* NaNpO3 in Cc: r2SCAN mean electron effective mass 3.80 m_e